| Formula | Symmetry | Method | Result |
|---|---|---|---|
| ClINbS₂ | P1̄ | r²SCAN, of the electrons alone | refractive index n 2.375; birefringence 0.496 |
| eta-molybdenum monocarbide | P6₃/mmc | r2SCAN meta-GGA | atomic volume 10.3 A^3/atom |